Simulation summary

K2Sr3I8 (C2/m) (start: HSE06) was studied in G0W0@HSE06, where its minimum direct energy gap E_g from HSE06-based G₀W₀ equals 6.68 eV and its difference between the lowest direct and fundamental band gaps (E_dir − E_g) from G₀W₀ on top of HSE06 equals 0.03 eV.
Sr4Bi2O (I4mm) was studied in G0W0@HSE06, where its minimum direct energy gap E_g from HSE06-based G₀W₀ equals 2.09 eV and its difference between the lowest direct and fundamental band gaps (E_dir − E_g) from G₀W₀ on top of HSE06 equals 0.12 eV.